Hf2SnSiO8 [Cmm2]
functional: revPBE0
conventional cell volume: 269.9 Å³
number of atoms in the cell: 24
volume per atom: 11.25 Å³

CaC2 (calcium carbide) [I4/mmm]
functional: SCAN
volume of the unit cell (6 atoms): 95.08 Å³

CeIn3 [Pm-3m]
functional: r2SCAN+D3
unit cell volume (Z = 1): 101.5 Å³

ordered Al0.5Ga0.5GeSe [P2/m]
functional: PET-OMat-S+D3(BJ) (machine-learned potential)
conventional cell volume: 290.0 Å³
number of atoms in the cell: 12

chalcopyrite silver indium telluride
functional: r²SCAN
volume of the conventional unit cell: 545.4 Å³
number of formula units Z: 4

Hf2SSeTe2 [P3m1]
functional: rev-vdW-DF2
cell volume: 158.0 Å³
number of formula units Z: 1

HfV2SiC4 [P3m1]
functional: HSE12
unit cell volume (8 atoms): 96.03 Å³

WMo3S2Se6 [Cm]
functional: r2SCAN+D3(BJ)
unit-cell volume: 477.2 Å³
number of formula units Z: 2

L21 ScPd2Al
functional: r²SCAN
cell volume V: 255.1 Å³
number of formula units Z: 4

YFeB2O6 [R-3]
functional: r2SCAN+rVV10
remark: not the ground state
unit cell volume (hexagonal axes): 308.4 Å³
number of atoms in the cell: 30

ScPd2Ga2 [P-3m1]
functional: SCAN+rVV10
volume of the unit cell: 85.83 Å³
number of formula units Z: 1
volume per atom: 17.17 Å³

Sr2NH [Fd-3m]
functional: PBEsol
cell volume: 1226 Å³
number of formula units Z: 16

Fe2Pd6Cu [Fmmm]
functional: EAM (force field)
unit cell volume (Z = 4): 497.5 Å³

HfZr2SiO8 [P-4m2]
functional: PET-OMat-S (machine-learned potential)
volume of the conventional unit cell (Z = 1): 131.9 Å³
volume per atom: 11.00 Å³

Co18Ni14IrCu11 [R-3m]
functional: r²SCAN
cell volume (hexagonal axes): 1439 Å³
number of atoms in the cell: 132
volume per atom: 10.90 Å³

CaLa2AuAl3Ge2 [Amm2]
functional: r²SCAN
unit-cell volume (18 atoms): 406.9 Å³